According to PBEsol+DMFT, Hf2TiW3C2 in P3m1 has a γ of 19.776 mJ/(mol K²).